Calculations on CrCuK2Se4 in Fddd with r²SCAN with spin–orbit coupling yield a magnetic polarization J (spin only) of 0.06 T.
With DFT-HSE06, we obtain for AlInAs2 (100) [zincblende (110)] on CdSnAs2 (110) (remark: not checked against measurements) a band offset VBM(film) − VBM(substrate) of -0.29 eV and a band offset CBM(film) − CBM(substrate) of 0.94 eV.
Calculations on C on N's site next to interstitial H in h-BN in P63/mmc with DFT-HSE06 (remark: C_N–H_i(-2) is lower with its parts further apart; shallow levels aren't counted) yield a lower limit of the stable charge-state range of -2 e.
With PBEsol+DMFT, we obtain for Ni2Pt5 in I4/mmm (+1.5% uniaxial strain along [110], other dimensions held) a largest lasting magnetic moment of any d shell in the paramagnetic regime of 0.371 μ_B, a maximum instantaneous local moment of a d shell of 1.044 μ_B and an effective mass enhancement of 1.436.
With DFT-r2SCAN, we obtain for SrPdTeO6 in P312 an ordinary index of refraction no (E ⊥ c) of 2.262 and a n (E ∥ c) of 1.774.
With r²SCAN+SOC, we obtain for a neutral barium vacancy defect in Ga2Pt2Ba in P4/nmm (30-atom cell) a mean density of states in a window of roughly ±0.4 eV centred on EF of 0.495 states/eV per atom.
Calculations on ordered CdGe0.5Si0.5P2 in I-4 (at 300 K) with DFT-r2SCAN yield a median heat-carrier MFP of 480 nm, a median group velocity of heat-carrying phonons of 2.7 km/s and a median lifetime of the phonons responsible for heat conduction of 140 ps.
Calculations on ZrCa2Na3O6 in C2/m with DFT-r2SCAN yield an electronic DOS at the Fermi energy of 0.54 per eV per atom.
Calculations on an arsenic vacancy defect in CaMgAsO4F in C2/c (in the growth that favours it most) with r²SCAN with HSE06 band edges yield a defect formation energy at the valence band maximum (q = -3) of 18.16 eV, a defect formation energy at the valence band maximum (q = -4) of 23.33 eV and a defect formation energy at the valence band maximum (q = -5) of 28.97 eV.
Calculations on ordered Ga0.75Al0.25Sb in P-43m with r²SCAN with spin–orbit coupling yield a valence-band ΔSO of 0.69 eV, a hole-band spin splitting of 0.00 meV, a CB split-off energy of 0.014 eV and a spin splitting ΔCB of 0.00 meV.
Calculations on Na4MgS6C6N6 in P-31c with r²SCAN shifted to the HSE06 gap yield a no(589 nm) of 1.93 and a c-axis refractive index at 589 nm of 1.63.
Calculations on NaSn2SbBr8 in P2/m with r²SCAN+rVV10 shifted to the HSE06 gap yield a refractive index along the b axis at 589 nm of 2.48, a refractive index n at 33° from [100] (λ = 589 nm) of 2.69 and a 589 nm refractive index for polarization 31° off the c-axis of 2.72.